DFT results

NbMnRuIr (F-43m)
functional: vdW-DF
magnetic moment: 4.76 μB/formula unit

Bi24RhSb7S48 (P1)
functional: r²SCAN+rVV10
total magnetic moment: 0.00 μB per formula unit